Calculated properties

When Ni4PdIn (space group F-43m) is calculated with r2SCAN, the electric field gradient V_zz at Ni is 0.79 ×10²¹ V/m², the Ni quadrupolar asymmetry parameter η_Q is 0.00, the Ni quadrupolar coupling constant C_Q (absolute value) is 3.09 MHz, the highest-frequency Ni NQR line is 1.55 MHz, the electric field gradient V_zz at Pd is 0.00 ×10²¹ V/m² and the electric field gradient V_zz at In is 0.00 ×10²¹ V/m².